Computed values

With r²SCAN, we obtain for C on S's site next to C on S's site in 2H-WS2 in P63/mmc a (0/1−) acceptor level above the valence band of 0.25 eV and a (1−/2−) double acceptor level above the valence band of 0.74 eV.
With DD-RSH-CAM, we obtain for a chlorine atom occupying an oxygen lattice site in ferroelectric Al2BaO4 (direct coordinates 0.18 0.68 0.74, Wyckoff symbol 6c) a (1+/1−) transition level above the valence band of 6.34 eV and a (1+/1−) transition level below the conduction band of 1.70 eV.
With r²SCAN with HSE06 band edges, we obtain for interstitial oxygen in cubic SnBaO3 in Pm-3m, cubic a (1+/0) donor level above the valence band of 0.72 eV and a (1+/0) donor level below the conduction band of 1.79 eV.
Calculations on Hf on Zr's site next to interstitial H in monoclinic ZrO2 in P21/c with HSE06 yield a (1+/1−) transition level above the valence band of 4.00 eV and a (1+/1−) transition level below the conduction band of 1.21 eV.
Calculations on F on O's site next to Sr on Hf's site in HfO2 in Pca21 with HSE06 (remark: the host may rearrange around F_O–Sr_Hf(+1)) yield a (1+/1−) transition level above the valence band of 1.03 eV and a (1+/1−) transition level below the conduction band of 5.05 eV.
With DD-RSH-CAM, we obtain for an oxygen atom occupying a phosphorus lattice site in cubic AlP a (0/1−) acceptor level above the valence band of 2.19 eV and a (0/1−) acceptor level below the conduction band of 0.31 eV.
With HSE06, we obtain for Nd on Sr's site in SrNiF6 in R-3m (remark: further charges may be stable; 4f levels left out) a (1+/0) donor level above the valence band of 2.34 eV and a (1+/0) donor level below the conduction band of 1.60 eV.
With r²SCAN, we obtain for a gold interstitial in TaO glass (atomic ratio Ta:O = 28.6:71.4) (averaged over sites) (remark: the same calculation in HSE06 failed its lab check; a learned potential made the glass) a (3+/2+) triple donor level above the valence band of 1.15 eV, a (2+/1+) double donor level above the valence band of 0.72 eV, a (1+/0) donor level above the valence band of 3.27 eV, a (0/1−) acceptor level above the valence band of 2.23 eV, a (3+/1+) transition level above the valence band of 0.94 eV and a (1+/1−) transition level above the valence band of 2.75 eV.
With r²SCAN with HSE06 band edges, we obtain for a silicon atom occupying a gallium lattice site in orthorhombic GaZn2O2N in Cmc21, orthorhombic a (1+/0) donor level above the valence band of 2.61 eV and a (1+/0) donor level below the conduction band of 0.03 eV.
With HSE06, we obtain for a chromium interstitial in ZnTe (remark: further charges may be stable) a (2+/1+) double donor level above the valence band of 0.18 eV and a (2+/1+) double donor level below the conduction band of 2.14 eV.
Calculations on Rb vacancy in RbBaScSi3O9 in P21/c with r²SCAN with HSE06 band edges (remark: further charges may be stable) yield a (0/1−) acceptor level above the valence band of 1.55 eV and a (0/1−) acceptor level below the conduction band of 4.95 eV.
With r²SCAN with HSE06 band edges, we obtain for an oxygen-site vacancy in trigonal K2TeO3 in P-3, trigonal a (2+/1+) double donor level above the valence band of 1.71 eV, a (2+/1+) double donor level below the conduction band of 3.04 eV, a (1+/0) donor level above the valence band of 1.98 eV, a (1+/0) donor level below the conduction band of 2.77 eV, a (0/1−) acceptor level above the valence band of 4.42 eV and a (0/1−) acceptor level below the conduction band of 0.33 eV.
Calculations on a fluorine atom occupying a selenium lattice site in monoclinic As2Se3 (4e site (0.13, 0.62, 0.6)) with HSE06 yield a (1+/0) donor level above the valence band of 1.06 eV, a (1+/0) donor level below the conduction band of 1.01 eV, a (0/1−) acceptor level above the valence band of 1.38 eV and a (0/1−) acceptor level below the conduction band of 0.69 eV.
With r²SCAN with HSE06 band edges, we obtain for a platinum-on-lanthanum antisite in double perovskite PtMgLa2O6 a (2−/3−) triple acceptor level above the valence band of 2.92 eV and a (2−/3−) triple acceptor level below the conduction band of 0.98 eV.
Calculations on Si on Ge's site next to a vacancy of O in α-quartz GeO2 in P3121 with HSE06 (remark: Si_Ge–v_O(+2) may not be converged) yield a (2+/0) transition level above the valence band of 2.96 eV and a (2+/0) transition level below the conduction band of 2.51 eV.
With DD-RSH-CAM, we obtain for Se vacancy in MgAl2Se4 in R-3m (site 6c at 0 0 0.3) (remark: further charges may be stable) a (2+/1+) double donor level above the valence band of 1.15 eV, a (2+/1+) double donor level below the conduction band of 1.54 eV, a (1+/0) donor level above the valence band of 1.19 eV and a (1+/0) donor level below the conduction band of 1.50 eV.
With HSE06, we obtain for S on O's site next to interstitial F in alpha-quartz SiO2 in P3221 (remark: S_O–F_i(+3) can rearrange into a lower defect; S_O–F_i(+3) may not be converged; the host may rearrange around S_O–F_i(+3)) a (3+/1+) transition level above the valence band of 0.12 eV and a (3+/1+) transition level below the conduction band of 7.66 eV.
Calculations on F vacancy in BaSbO2F in Cmcm with r²SCAN with HSE06 band edges (remark: further charges may be stable) yield a (1+/0) donor level above the valence band of 2.89 eV and a (1+/0) donor level below the conduction band of 1.12 eV.
With HSE06, we obtain for a carbon atom occupying an antimony lattice site in hexagonal Sr3SbBO3 in P63/mmc, hexagonal a (2+/1+) double donor level above the valence band of 0.27 eV, a (2+/1+) double donor level below the conduction band of 2.65 eV, a (1+/0) donor level above the valence band of 1.10 eV, a (1+/0) donor level below the conduction band of 1.83 eV, a (0/1−) acceptor level above the valence band of 1.69 eV and a (0/1−) acceptor level below the conduction band of 1.24 eV.
Calculations on a molybdenum-on-strontium antisite in scheelite-type MoSrO4 with r²SCAN with HSE06 band edges yield a (3+/2+) triple donor level above the valence band of 1.98 eV, a (3+/2+) triple donor level below the conduction band of 3.26 eV, a (2+/1+) double donor level above the valence band of 2.51 eV, a (2+/1+) double donor level below the conduction band of 2.74 eV, a (1−/2−) double acceptor level above the valence band of 4.95 eV and a (1−/2−) double acceptor level below the conduction band of 0.29 eV.
Calculations on a silver-on-barium antisite in orthorhombic SnAg2BaSe4 in I222, orthorhombic with HSE06 yield a (0/1−) acceptor level above the valence band of 0.03 eV and a (0/1−) acceptor level below the conduction band of 0.83 eV.
Calculations on interstitial silver in cubic In5AgS8 in F-43m, cubic with HSE06 yield a (1+/0) donor level above the valence band of 0.94 eV and a (1+/0) donor level below the conduction band of 0.01 eV.
Calculations on Y on Al's site next to a vacancy of O in alpha-Al2O3 in R-3c with r²SCAN yield a (2+/1+) double donor level above the valence band of 2.46 eV, a (1+/0) donor level above the valence band of 3.59 eV, a (0/1−) acceptor level above the valence band of 6.09 eV and a (1−/2−) double acceptor level above the valence band of 7.11 eV.
Calculations on a lithium atom occupying a magnesium lattice site in tetragonal SnIn2MgAs4 in I-42m, tetragonal with HSE06 yield a (0/1−) acceptor level above the valence band of 0.03 eV and a (0/1−) acceptor level below the conduction band of 0.89 eV.